r²SCAN+rVV10 with HSE06 band edges predicts that Fd-3m Ca2Ta2O7(100) on R-3m BaGeF6(10-10) has a ΔE$_v$ (film relative to the substrate) of 5.44 eV and a ΔE$_c$ (film relative to the substrate) of 0.60 eV.

r²SCAN+rVV10 with HSE06 band edges predicts that Nd$_2$O$_3$(01-11)/Er$_2$O$_2$Se(0001), coincidence cell 2 (remark: 4f levels left out) has a ΔE$_v$ (film relative to the substrate) of -2.30 eV and a ΔE$_c$ (film relative to the substrate) of -0.00514 eV.